Simulation summary

α-cristobalite SiO2 (P41212) was studied in rigid-ion Morse (force field), where its conventional cell volume (12 atoms) equals 159.2 Å³ and its volume per atom equals 13.27 Å³.

Within OFR2, InCuSn (F-43m) is found to have a volume of the unit cell (12 atoms) of 251.3 Å³ and a volume per atom of 20.94 Å³.

MgAl2HfO6 (No. 123) was studied in DFT-PBEsol, where its unit-cell volume (Z = 1) equals 94.38 Å³.

HgZnSTe (No. 25) was studied in PET-OMat-S+D3(BJ) (machine-learned potential), where its unit cell volume (4 atoms) equals 107.3 Å³.

Within MACE-MPA-0 (machine-learned potential), AlIn5SbAs5 (P1) is found to have a unit cell volume of 358.8 Å³ and a number of atoms in the cell of 12.

Within DFT (LDA), TiRuRhAl (No. 216) is found to have a conventional cell volume of 214.3 Å³, a number of atoms in the cell of 16 and a volume per atom of 13.40 Å³.

Within DFT-PBE, KLuF4 (No. 88) is found to have a unit-cell volume (24 atoms) of 378.5 Å³.

Within PET-OMat-S (machine-learned potential), CoWAs2 (P63/mmc) is found to have a unit cell volume of 121.2 Å³ and a number of atoms in the cell of 8.

Within HSE06+D3, B3 BeTe is found to have a unit-cell volume (8 atoms) of 170.2 Å³.

Within DFT (LDA), HgTe (No. 194) is found to have a cell volume V of 130.3 Å³ and a number of formula units Z of 2.

Within DFT-r2SCAN, NbGaAlGe (No. 119) is found to have a volume of the unit cell (Z = 2) of 126.9 Å³ and a volume per atom of 15.86 Å³.

NbIrPb (No. 216) was studied in DFT (LDA), where its unit-cell volume (Z = 4) equals 238.2 Å³ and its volume per atom equals 19.85 Å³.

Rb2Pu3ZrO12 (R-3) was studied in r²SCAN+U, where its volume of the unit cell (hexagonal axes, Z = 3) equals 986.0 Å³.

Within r²SCAN+D3(BJ), AlGaTe2 (No. 8) is found to have a unit-cell volume of 744.1 Å³ and a number of formula units Z of 6.

Within DFT-r2SCAN, Mg3Ru2In2 (R-3m) is found to have a unit cell volume (hexagonal axes) of 378.2 Å³, a number of atoms in the cell of 21 and a volume per atom of 18.01 Å³.

Within SG4, Zn5SSe3Te (No. 44) is found to have a unit-cell volume of 454.9 Å³, a number of formula units Z of 2 and a volume per atom of 22.74 Å³.

SbGaSe2Te (No. 160) was studied in DFT (LDA), where its cell volume V (hexagonal axes, 15 atoms) equals 376.2 Å³.

Within r²SCAN+rVV10, Ru3Bi5 (No. 2) is found to have a unit cell volume (80 atoms) of 2218 Å³.

Within r²SCAN+rVV10, Pr2Cd3Sb4 (No. 7) is found to have a conventional cell volume of 1104 Å³ and a number of formula units Z of 4.

WMoCo2Al4 (No. 25) was studied in DFT-PBE (remark: not the ground state), where its unit cell volume equals 111.5 Å³ and its number of formula units Z equals 1.

CsCl-type IrGa was studied in DFT-PBEsol, where its unit-cell volume (2 atoms) equals 27.58 Å³.

Within r²SCAN+rVV10, MoCr4Al (F-43m) is found to have a volume of the conventional unit cell of 302.0 Å³ and a number of atoms in the cell of 24.

Within rMS-RPBEl, UCo4Al (F-43m) is found to have a volume of the unit cell (24 atoms) of 305.2 Å³.

BeCd2Te3 (P3m1) was studied in DFT-r2SCAN, where its unit cell volume (6 atoms) equals 185.7 Å³.